Crystal  Space group  Theory  Result
Cl5NaPu  C2/c, #15  r2SCAN+rVV10  cell volume (Z = 4) 760.5 Å³
Li5Tl2  R-3m, #166  r²SCAN  volume of the conventional unit cell (hexagonal axes) 389.3 Å³; number of atoms in the cell 21; volume per atom 18.54 Å³
CsMoBr4  R3m  r²SCAN  unit cell volume (hexagonal axes, 54 atoms) 1942 Å³
Sr2Sc2O5  P4/mmm  GGA-PBEsol  unit cell volume (Z = 1) 128.4 Å³; volume per atom 14.26 Å³
MgW2Si2  P4/mbm  PET-OMat-S (machine-learned potential)  unit cell volume 148.2 Å³; number of formula units Z 2
Mg2Cd2S3Se  Cm  r2SCAN+D3(BJ)-ATM  cell volume V 392.5 Å³; number of formula units Z 2
AsPdSr  I4_1md, #109  MACE-MPA-0 (machine-learned potential)  volume of the conventional unit cell (12 atoms) 288.6 Å³
Ge3Se7  R-3m, #166  r2SCAN+rVV10  cell volume (hexagonal axes, Z = 3) 716.7 Å³